First-principles data

Formula, Space group, Theory, Result
Pd₇BiAs₂, "I4/mmm, #139", r²SCAN, energy above the convex hull 21 meV per atom; cohesive energy 4.01 eV per atom; total DOS at the Fermi energy 0.51 per eV per atom; Sommerfeld parameter γ from the bare DOS at EF 12.1 mJ/(mol K²); calculated density 10.78 g/cc; heat of formation with spin-orbit effects included -0.308 eV per atom
WMo₂, "Cmmm, #65", r²SCAN, energy above the convex hull 2 meV per atom; cohesive energy 6.41 eV per atom; total DOS at the Fermi energy 0.49 per eV per atom; Sommerfeld parameter γ from the bare DOS at EF 3.48 mJ/(mol K²); calculated density 13.23 g/cc; heat of formation with spin-orbit effects included 0.002 eV per atom
Ni3O2(BO3), P2/m, r²SCAN+U, energy above the convex hull 0.0 meV per atom; total DOS at the Fermi energy 0.26 per eV per atom; Sommerfeld parameter γ from the bare DOS at EF 5.58 mJ/(mol K²); calculated density 5.40 g/cc
Ni₂Cu₃In, "P6/mmm, #191", r²SCAN, energy above the convex hull 93 meV per atom; cohesive energy 3.88 eV per atom; total DOS at the Fermi energy 0.47 per eV per atom; Sommerfeld parameter γ from the bare DOS at EF 6.60 mJ/(mol K²); calculated density 8.87 g/cc
CaZn₆Ga₂, "P4/mmm, #123", r²SCAN, energy above the convex hull 67 meV per atom; cohesive energy 2.04 eV per atom; total DOS at the Fermi energy 0.24 per eV per atom; Sommerfeld parameter γ from the bare DOS at EF 5.22 mJ/(mol K²); calculated density 6.32 g/cc
Ag₄Se₂S, "C2/m, #12", r²SCAN, energy above the convex hull 64 meV per atom; cohesive energy 2.84 eV per atom; total DOS at the Fermi energy 0.15 per eV per atom; Sommerfeld parameter γ from the bare DOS at EF 2.52 mJ/(mol K²); calculated density 7.06 g/cc
PtAgBi₂, "P-3m1, #164", r²SCAN+rVV10, energy above the convex hull 67 meV per atom; cohesive energy 3.74 eV per atom; total DOS at the Fermi energy 0.34 per eV per atom; Sommerfeld parameter γ from the bare DOS at EF 3.20 mJ/(mol K²); calculated density 12.41 g/cc; heat of formation with spin-orbit effects included -0.070 eV per atom
Pd₃CuAg, "P-1, #2", r²SCAN, energy above the convex hull 30 meV per atom; cohesive energy 3.86 eV per atom; total DOS at the Fermi energy 0.87 per eV per atom; Sommerfeld parameter γ from the bare DOS at EF 10.25 mJ/(mol K²); calculated density 11.05 g/cc